Calculated properties

Task: estimate the r2SCAN result for Ti2Zn3In3 [Pmmm].
Answer: maximum ρλ over the transport axes 19.3 ×10⁻¹⁶ Ω m²

Q: What does r2SCAN give for tetragonal La2Pt4CuAs3 [P-4m2]?
A: The maximum ρλ over the transport axes is 52.8 ×10⁻¹⁶ Ω m².

Q: What does r2SCAN give for tetragonal TiNb2AuN [P4/mmm]?
A: The maximum ρλ over the transport axes is 22.2 ×10⁻¹⁶ Ω m².

Task: estimate the r2SCAN result for orthorhombic La4Co2Ag [Cmcm].
Answer: maximum ρλ over the transport axes 49.3 ×10⁻¹⁶ Ω m²

Q: What does r2SCAN give for tetragonal La5Sc4In4 [I4/m]?
A: The maximum ρλ over the transport axes is 74.4 ×10⁻¹⁶ Ω m² and the current spin polarization is 65 %.

Q: What does r2SCAN give for tetragonal CaAu4Zn2 [I4/mmm]?
A: The maximum ρλ over the transport axes is 14.6 ×10⁻¹⁶ Ω m².

Q: What does r2SCAN give for monoclinic Ca2AuAl [P21/m]?
A: The maximum ρλ over the transport axes is 41.3 ×10⁻¹⁶ Ω m².

Q: What does r2SCAN give for tetragonal MoNi12Ga3 [P4/mmm]?
A: The maximum ρλ over the transport axes is 66.7 ×10⁻¹⁶ Ω m² and the current spin polarization is 17 %.

Q: What does r2SCAN give for tetragonal Y3CBi [P4/mbm]?
A: The maximum ρλ over the transport axes is 20.6 ×10⁻¹⁶ Ω m².

Q: What does r2SCAN give for tetragonal BaPtIn3 [I4mm]?
A: The maximum ρλ over the transport axes is 23.0 ×10⁻¹⁶ Ω m².

Q: What does r2SCAN give for tetragonal Sc12AgIn3 [P4/mmm]?
A: The maximum ρλ over the transport axes is 36.7 ×10⁻¹⁶ Ω m² and the current spin polarization is 28 %.

Q: What does r2SCAN give for hexagonal FeZn3 [P63/mmc]?
A: The maximum ρλ over the transport axes is 32.8 ×10⁻¹⁶ Ω m² and the current spin polarization is 80 %.